First-principles data

According to r2SCAN, CaSr$_3$Ge$_4$ (space group Cm, #8) has a volume of the unit cell of 444.7 Å³, a number of atoms in the cell of 16 and a volume per atom of 27.79 Å³.
According to r2SCAN, AuKSe$_2$ (space group P4/mbm, #127) has a cell volume (Z = 2) of 223.4 Å³.
According to HISS+SOC, SnPd$_2$Cu (space group Fm$\bar{3}$m, #225) has a unit cell volume of 245.2 Å³ and a number of atoms in the cell of 16.
At the HSE06 level, AlNi$_4$Rh$_2$Ge$_5$ (space group I4/mmm, #139) shows a unit cell volume (24 atoms) of 307.1 Å³ and a volume per atom of 12.79 Å³.
According to r2SCAN, CdNa$_2$GeSe$_3$S (space group Cm, #8) has a unit cell volume of 380.0 Å³ and a number of formula units Z of 2.
At the PBEsol level, Al$_2$NiCo$_2$Ru (space group P3m1, #156) shows a volume of the conventional unit cell (6 atoms) of 69.96 Å³.
According to r2SCAN, Pd$_{12}$NbSc$_3$ (space group P4/mmm, #123) has a unit cell volume (16 atoms) of 249.1 Å³ and a volume per atom of 15.57 Å³.
At the LDA level, Zr$_2$SiN (space group R$\bar{3}$m, #166) shows a cell volume V (hexagonal axes, Z = 3) of 178.9 Å³ and a volume per atom of 14.91 Å³.
At the LDA level, LaIrGe2Sn (space group I4mm) shows a volume of the unit cell (10 atoms) of 207.6 Å³ and a volume per atom of 20.76 Å³.
At the PBEsol level, Gd2Pd2In (space group P4/mbm) shows a unit cell volume (10 atoms) of 217.2 Å³.
According to SCAN, cubic perovskite CrBaO$_3$ (space group Pm$\bar{3}$m, #221) (remark: not the ground state) has a unit cell volume (Z = 1) of 60.08 Å³ and a volume per atom of 12.02 Å³.
At the PET-OMAD-S (machine-learned potential) level, Ga$_{13}$Nb$_5$ (space group Cmmm, #65) shows a unit-cell volume of 563.7 Å³ and a number of formula units Z of 2.
At the r2SCAN level, Ga$_3$CuCa$_3$Si$_2$ (space group P$\bar{6}$2m, #189) shows a volume of the unit cell (9 atoms) of 177.2 Å³.
At the revTPSS level, CSi3 (space group R-3m) shows a cell volume V (hexagonal axes) of 182.9 Å³, a number of formula units Z of 3 and a volume per atom of 15.24 Å³.
According to SevenNet-l3i5 (machine-learned potential), PbCaZr2O6 (space group P4/mmm) has a volume of the unit cell of 146.7 Å³ and a number of atoms in the cell of 10.
At the r2SCAN level, Ti2Rh2Co2ZnAl (space group P-4m2) shows a volume of the conventional unit cell of 103.9 Å³ and a number of atoms in the cell of 8.